Simulation summary

crystal; symmetry; case; method; remark; result; measured
triclinic Na4PdP2S8; P-1, #2; -; r²SCAN; -; theoretical direct gap Eg^dir 1.88 eV; -
triclinic C15H10N4O2; P-1, #2; -; r2SCAN+rVV10; -; theoretical direct gap Eg^dir 2.68 eV; -
cubic In7IrVO8; F-43m, #216; -; HSE; -; "theoretical direct gap Eg^dir 1.85 eV; theoretical band gap with SOC 1.78 eV"; -
trigonal CeYPaO6; P3m1, #156; -; r²SCAN; -; theoretical direct gap Eg^dir 2.35 eV; -
K4MnBr6; R-3c; -; HSE; -; theoretical direct gap Eg^dir 5.07 eV; -
tetragonal Cs4OI2; I4/mmm, #139; -; HSE; -; "theoretical direct gap Eg^dir 2.03 eV; theoretical band gap with SOC 2.02 eV; theoretical lowest direct energy gap with spin–orbit effects 2.02 eV"; -
orthorhombic Hg(NH2)Cl; Pmma, #51; -; rev-vdW-DF2; -; theoretical direct gap Eg^dir 2.61 eV; -
hexagonal Cu3ScIr2O6; P6_3/mcm, #193; -; r²SCAN; -; theoretical direct gap Eg^dir 1.63 eV; -
gamma-Ag3SI; -; -; HSE; -; "theoretical direct gap Eg^dir 1.97 eV; theoretical band gap with SOC 1.37 eV; theoretical lowest direct energy gap with spin–orbit effects 1.84 eV"; "Ag3SI (α, Im-3m): optical gap = 1.47 eV (298 K, quenched, photoacoustic spectroscopy); Ag3SI (β, Pm-3m): optical gap = 1.11 eV (298 K, annealed, photoacoustic spectroscopy)"
KPuV2O8; C2/m; -; r2SCAN+U; -; "theoretical direct gap Eg^dir 1.53 eV; theoretical band gap with SOC 1.51 eV"; -
monoclinic U2SnS6; C2/m, #12; -; HSE; -; theoretical direct gap Eg^dir 1.55 eV; -
triclinic C16H12AgClN2O4S; P-1, #2; -; HSE; -; "theoretical direct gap Eg^dir 3.79 eV; theoretical band gap with SOC 3.75 eV"; -
monoclinic K2NaSmCl6; P2_1/c, #14; -; r2SCAN+rVV10; 4f levels left out; theoretical direct gap Eg^dir 5.81 eV; -
AgInHfS3; Cmcm; -; HSE; -; "theoretical direct gap Eg^dir 1.37 eV; theoretical band gap with SOC 1.33 eV; theoretical lowest direct energy gap with spin–orbit effects 1.36 eV"; -
trigonal LiUI6; P-31m, #162; -; HSE; -; theoretical direct gap Eg^dir 1.72 eV; -
orthorhombic Ac2CuSbS5; Cmc2_1, #36; -; r²SCAN; -; "theoretical direct gap Eg^dir 0.98 eV; theoretical band gap with SOC 0.87 eV"; -
orthorhombic Tb2Se3; Pnma, #62; -; HSE; 4f levels left out; theoretical direct gap Eg^dir 0.96 eV; -
monoclinic SiSe2; P2_1/c, #14; -; HSE; -; "theoretical direct gap Eg^dir 3.34 eV; theoretical band gap with SOC 3.11 eV"; SiSe2 (phase not stated): band gap = 2.4 eV
orthorhombic NaSnP; Pnma, #62; -; HSE; -; theoretical direct gap Eg^dir 0.69 eV; -
orthorhombic C3H3O2Br; Cmc2_1, #36; -; HSE; -; "theoretical direct gap Eg^dir 4.07 eV; theoretical band gap with SOC 4.01 eV"; -
orthorhombic Pb2HfO6; Pnnm, #58; -; HSE; -; "theoretical direct gap Eg^dir 1.72 eV; ρ 9.47 g/cm³; decomposition energy ΔEd (compound minus competing phases) 22 meV/atom"; -
SrZn2F6; P-31m; -; GW (G₀W₀@r2SCAN); -; "theoretical direct gap Eg^dir 9.47 eV; Z_VBM 0.81; quasi-particle pole strength at the conduction band bottom 0.88; theoretical band gap with SOC 9.19 eV; theoretical lowest direct energy gap with spin–orbit effects 9.46 eV"; -
BaSiF6; R-3m; -; HSE; -; theoretical direct gap Eg^dir 10.17 eV; -
monoclinic CaNbF6; C2/m, #12; -; HSE; -; theoretical direct gap Eg^dir 2.36 eV; -
In2GaAlSiTe4; P-3m1; -; HSE; -; theoretical direct gap Eg^dir 1.25 eV; -
monoclinic CuNpBr6; C2, #5; -; r2SCAN+U+rVV10; -; theoretical direct gap Eg^dir 0.27 eV; -
Zr3Ti3W4Se6S14; P3; -; r2SCAN+rVV10; -; "theoretical direct gap Eg^dir 0.33 eV; theoretical band gap with SOC 0.00 eV"; -
monoclinic C10H8Cl4O6Pb; C2/c, #15; -; r2SCAN+rVV10; -; "theoretical direct gap Eg^dir 3.77 eV; theoretical band gap with SOC 3.70 eV"; -
tetragonal HgCdGeSe4; I-4, #82; -; HSE; -; "theoretical direct gap Eg^dir 1.49 eV; theoretical band gap with SOC 1.35 eV; theoretical lowest direct energy gap with spin–orbit effects 1.35 eV"; -
Ca2TiGeO6; R3; -; HSE; -; "theoretical direct gap Eg^dir 5.05 eV; theoretical band gap with SOC 5.02 eV; ρ 4.17 g/cm³; decomposition energy ΔEd (compound minus competing phases) 88 meV/atom"; -
hexagonal SrGa12O19; P6_3mc, #186; -; HSE; -; "theoretical direct gap Eg^dir 4.02 eV; ρ 6.13 g/cm³; decomposition energy ΔEd (compound minus competing phases) 15 meV/atom"; -
rhombohedral K3B6O10Br; R3m, #160; at the r2SCAN geometry; G₀W₀@PBE; -; theoretical direct gap Eg^dir 8.33 eV; -